Simulation summary

Ba3ZnGa4 (Pmmn) was studied in r2SCAN meta-GGA, where its density of states at the Fermi energy equals 0.37 per eV per atom.